DFT results

[DFT-PBEsol] tetragonal Sr2HfTiO6 in #87: unit cell volume = 252.2 Å³, number of formula units Z = 2, volume per atom = 12.61 Å³